DFT results

| Crystal | Functional | Conduction-band effective mass parallel to the ab plane [mₑ] | me* along c [mₑ] |
|---|---|---|---|
| brown phase BaNd2CuO5 | DFT (r2SCAN) | 11 | 6.6 |